Calculated properties

crystal & symmetry & functional & result \\
\hline
B1 Ga2 Ru3 Sc3 & P$\bar{6}$2m, No. 189 & r2SCAN & unscreened plasma energy of free electrons 2.83 eV; lowest plasmon 14.56 eV; sunlight absorbed by an opaque piece 49 %; daylight through a 10 nm film 25 %; width of hyperbolic range 0.00 eV; mean interband ε2 from 800 to 2500 nm 22 \\
Ca1 Rh5 Y4 & P4/mmm, No. 123 & r2SCAN & bulk modulus 103 GPa \\
Er1 Ni1 Si3 & Cmmm, No. 65 & r2SCAN & plasma frequency 4.30 eV; rms Fermi velocity 7.08 ×10⁵ m/s; resistivity times mean free path 19.9 ×10⁻¹⁶ Ω m²; lowest plasma frequency 2.69 eV; highest plasma frequency 5.05 eV; resistivity times mean free path along best axis 15.0 ×10⁻¹⁶ Ω m² \\
double perovskite Ba2MgWO6 & Fm-3m & r2SCAN & rms displacement along one axis at 0 K (Ba) 0.035 Å; rms displacement along one axis at 0 K (Mg) 0.050 Å; rms displacement along one axis at 0 K (W) 0.026 Å; rms displacement along one axis at 0 K (O) 0.056 Å \\